{"formula": "rhombohedral Sr7Ru6O21", "sg": "R3, no. 146", "xc": "r2SCAN meta-GGA", "logarithmic volume derivative of the magnetic moment": 0.39, "K [GPa]": 143}
{"formula": "tetragonal Co5Ni4Pt4", "sg": "I4/m, no. 87", "xc": "r2SCAN meta-GGA", "logarithmic volume derivative of the magnetic moment": 0.45, "K [GPa]": 226}
{"formula": "orthorhombic MnRh4Zn3", "sg": "Pmmm, no. 47", "xc": "r2SCAN meta-GGA", "logarithmic volume derivative of the magnetic moment": 0.66, "K [GPa]": 191}
{"formula": "orthorhombic FeCoAl2", "sg": "Pmma, no. 51", "xc": "r2SCAN meta-GGA", "logarithmic volume derivative of the magnetic moment": 3.43, "K [GPa]": 138}